Crystal; Symmetry; Theory; Result
K3TiOF5; Cm; r²SCAN; "electrons per atom (filled shells, F 2p) 5.7; band centre from the valence band top (filled shells, F 2p) -2.32 eV"
ordered NiGe0.25Si0.75; Pm; r²SCAN; volume 12.2 Å³ per atom